DFT results

Within OFR2, rhombohedral Ti$_2$TaMo$_2$ (R-3m) is found to have a formation enthalpy of -0.14 eV per atom.
Within rev-vdW-DF2, V2S5 (Pmmn) is found to have a formation enthalpy of -0.63 eV per atom.
tetragonal HfRh$_2$Cu (P4/mmm) was studied in DFT-LDA, where its formation enthalpy equals -0.69 eV per atom.
Within PET-OMat-S (machine-learned potential), hexagonal ZrCuSn (P6$_3$mc) is found to have a formation enthalpy of -0.38 eV per atom.
C26H18Cl6FeN10S2 (P-1) was studied in r2SCAN+rVV10, where its formation enthalpy equals -0.01 eV per atom.
NaNbO3 (P4mm) was studied in WC, where its formation enthalpy equals -2.58 eV per atom. As measured, NaNbO3 (Pbcm) has a formation enthalpy of -1315.9 kJ/mol (298 K).
Within r2SCAN meta-GGA, Ba2AlSn2 (C2/m) is found to have a formation enthalpy of -0.62 eV per atom.
monoclinic LaPt$_2$Zn$_3$ (C2/m) was studied in r2SCAN meta-GGA, where its formation enthalpy equals -0.75 eV per atom.
orthorhombic Ba$_3$Tb$_2$P$_4$S$_{16}$ (Pbcn) was studied in B3LYP, where its formation enthalpy equals -1.34 eV per atom.
Within r2SCAN-L, monoclinic Zr$_4$Co$_4$AlSn (C2/m) (remark: doubtful: it includes the strain energy of another functional's geometry) is found to have a formation enthalpy of -0.39 eV per atom.
elpasolite Cs$_2$NaFeCl$_6$ was studied in PBE+D3, where its formation enthalpy equals -1.66 eV per atom.
Within r2SCAN+U+rVV10, trigonal MnFe$_2$I$_6$Br$_2$ (P-3) is found to have a formation enthalpy of -0.44 eV per atom.